Crystal  System  Functional  Lattice parameter a [Å]  Mass per unit volume [g cm⁻³]  Mean nearest-neighbour (NN) spacing [Å]  Shortest bond length from Si to its first coordination sphere [Å]  Largest Si–ligand distance in the first coordination shell [Å]  Relative volume variation [%]  measured
half-Heusler AlLiSi  at 2.5 GPa  r2SCAN  5.841  2.066  2.529  2.529  2.529  -3.445  AlLiSi (MgAgAs type, F-43m) at ambient pressure: a = 5.922 Å